Computed values

Compound, Space group, Functional, Remark, Result
Cs3Pb2CeSe6, C2/m, r²SCAN+rVV10, -, volume of the unit cell (Z = 2) 817.4 Å³
LaCo2Al3, Cmcm, DFT (PBE), -, volume of the unit cell (Z = 4) 407.5 Å³
ZnPbSTe, R3m, DFT-LDA, doubtful: it relaxed to a cell whose proportions differ from the given one's by over 8%, volume of the unit cell (hexagonal axes) 283.3 Å³; number of formula units Z 3
LaNbO, P4/nmm, r2SCAN meta-GGA, -, volume of the unit cell 108.7 Å³; number of atoms in the cell 6
Ba3InRu2O9, P6_3/mmc, r2SCAN meta-GGA, -, volume of the unit cell (30 atoms) 423.3 Å³
cubic perovskite TlMnCl3, Pm-3m, r²SCAN+U, -, volume of the unit cell 127.1 Å³; number of atoms in the cell 5
Rb5VO4F2, Amm2, r2SCAN meta-GGA, -, volume of the unit cell (Z = 2) 516.5 Å³
MgGaBi, Pnma, r²SCAN+rVV10, -, volume of the unit cell 305.2 Å³; number of atoms in the cell 12; volume per atom 25.43 Å³
MoB4, Immm, r2SCAN meta-GGA, -, volume of the unit cell (Z = 2) 84.91 Å³
tetragonal AgInS2, -, r2SCAN meta-GGA, -, volume of the unit cell 394.1 Å³; number of atoms in the cell 16; volume per atom 24.63 Å³
Ga4As2O9, P321, r²SCAN+rVV10, -, volume of the unit cell (Z = 1) 179.4 Å³; volume per atom 11.96 Å³
Cu2AlGaTe4, I-4, HSE06 hybrid DFT, -, volume of the unit cell 442.4 Å³; number of formula units Z 2; volume per atom 27.65 Å³